crystal & space group & system & functional & remark & result \\
\hline
SrLu2O4 & Pnma & Zr on Lu's site, site 4c at 0.08 0.25 0.89, in the growth that favours it most & r2SCAN with HSE06 band edges & further charges may be stable & formation energy with Fermi level in mid gap -1.33 eV \\
SrIrCuGa & No. 160 & - & DFT (r2SCAN) & - & colour CIELAB (L*) 78; colour CIELAB (a*) 1; colour CIELAB (b*) 4; colour CIELAB (C*) 4 \\
Tm$_{3}$Sb & No. 86 & - & DFT-PBEsol & 4f moments left out & net moment 0.0 μB per atom \\
Ba$_{2}$Mg$_{7}$H$_{18}$ & No. 2 & - & DFT (r2SCAN) & - & mean electron mass 1.10 electron masses \\
Ag$_{5}$BiSe$_{5}$ & No. 12 & - & DFT (r2SCAN) & - & elastic constant (C46) 1.1 GPa \\
Gd$_{3}$NCl$_{6}$ & No. 2 & - & DFT (r2SCAN) & - & elastic constant (C44) 18.6 GPa; elastic constant (C55) 18.0 GPa; elastic constant (C66) 24.1 GPa; elastic constant (C14) 4.5 GPa; elastic constant (C15) -1.4 GPa; elastic constant (C16) -3.2 GPa \\
La$_{3}$PdAg$_{2}$In$_{3}$ & No. 189 & - & DFT (r2SCAN) & metallic, and in good metals electrons carry most of the heat & bulk over shear modulus 2.74; longitudinal sound speed 3.58 km/s; transverse sound speed 1.77 km/s; mean sound speed 1.99 km/s; Debye temperature 202 K; minimum lattice thermal conductivity 0.46 W/(m K) \\
lithium tetrafluoroaurate (LiAuF$_{4}$) & No. 15 & gold on the lithium site (Au$_\text{Li}$), in the growth regime where the defect forms most readily & r2SCAN with HSE06 band edges & further charges may be stable & formation energy with Fermi level at valence band top (charge +2) -1.18 eV; formation energy with Fermi level at valence band top (charge +1) -0.81 eV; formation energy with Fermi level at valence band top (charge 0) 1.27 eV \\
NaLi$_{2}$SbBr$_{6}$ & No. 148 & - & DFT-PBEsol & - & bulk modulus 14 GPa \\
Ca$_{2}$Au$_{4}$Zn$_{3}$Al & No. 115 & - & DFT (r2SCAN) & - & colour CIELAB (L*) 89; colour CIELAB (a*) -2; colour CIELAB (b*) 6; colour CIELAB (C*) 7 \\
Cu$_{3}$O$_{2}$(BO$_{3}$) & No. 14 & - & DFT (r2SCAN) & - & bulk modulus 84 GPa \\
Zr2TiMo4Se14 & P312 & - & hybrid DFT (HSE06) & - & theoretical least direct gap 0.76 eV \\
zinc azide (Zn(N$_{3}$)$_{2}$) & No. 5 & free carriers (electrons) & HSE06 + spin-orbit coupling & - & Seebeck coefficient at 600 K (doping 1e+18 per cm³) -682 μV/K; Seebeck coefficient at 600 K (doping 1e+19 per cm³) -484 μV/K; Seebeck coefficient at 600 K (doping 1e+20 per cm³) -286 μV/K; Seebeck coefficient at 600 K (doping 1e+21 per cm³) -93 μV/K \\
Ti$_{5}$Si & No. 155 & isolated Sb impurity & DFT (r2SCAN) & it replaces Si; with a chemical potential of -2.14 eV for the replaced atom & heat of solution from its element -1.71 eV \\
cubic LaPd$_{3}$(111)/4H SiC(10-10) interface & - & - & r2SCAN+rVV10 with HSE06 band edges & this method failed a lab check: a barrier's change between two metals on one substrate & electron barrier 1.94 eV; hole barrier 1.20 eV \\
TlLaO & No. 129 & - & DFT (r2SCAN) & - & states at Fermi level with spin-orbit coupling 0.40 per eV per atom \\
Ba$_{2}$AuSn$_{3}$ & No. 69 & antimony-for-tin substitution (Sb$_\text{Sn}$) (site 1 of 2), sublattice concentration 1/12 & DFT-PBEsol & - & density of states within about 0.4 eV of the Fermi level 0.414 states/eV per atom \\
Ba$_{8}$MgAu$_{4}$ & No. 12 & - & DFT (r2SCAN) & - & energy above hull 49 meV/atom; cohesive energy 2.92 eV/atom; density 5.54 g/cm³; formation energy with spin-orbit coupling -0.479 eV/atom \\
chlorogermane (GeH$_{3}$Cl) & No. 36 & - & HSE06+D3 & - & lattice constant a 7.234 Å; lattice constant b 5.607 Å; lattice constant c 8.392 Å; density 2.168 g/cm³; mean distance to the nearest neighbour 1.651 Å; shortest distance from Ge to its first shell of neighbours 1.515 Å \\
TaZnGaMg & No. 119 & - & MACE-MPA-0 (machine-learned potential) & - & lowest optical phonon at the zone centre (negative if imaginary) 113.3 cm⁻¹ \\
Sr$_{2}$Ca$_{6}$IrAu & No. 225 & - & DFT (r2SCAN) & - & states at the Fermi level per eV per atom of its element (Sr 4d) 1.07; states at the Fermi level per eV per atom of its element (Ca 3d) 0.39; states at the Fermi level per eV per atom of its element (Ir 5d) 0.16; states at the Fermi level per eV per atom of its element (Au 5d) 0.030 \\
indium monofluoride (InF) & No. 129 & - & r2SCAN+rVV10 & - & electrons per atom (filled shells, In 5s) 1.4; band centre from the Fermi level (filled shells, In 5s) -4.15 eV; electrons per atom (filled shells, In 5p) 0.9; band centre from the Fermi level (filled shells, In 5p) -4.99 eV; electrons per atom (filled shells, F 2p) 5.5; band centre from the Fermi level (filled shells, F 2p) -6.75 eV \\
Ti2Ni & I4/mcm & on the lattice of Hf2Ni & DFT-PBEsol & - & lowest optical phonon at the zone centre (negative if imaginary) 65.42 cm⁻¹ \\
C$_{14}$H$_{17}$NO & No. 2 & - & r2SCAN+rVV10 shifted to the HSE06 gap & - & refractive index at long wavelengths 1.79; electronic permittivity 3.19; refractive index at 589 nm 1.84; birefringence at long wavelengths 0.319; birefringence at 589 nm 0.386; Abbe number 18 \\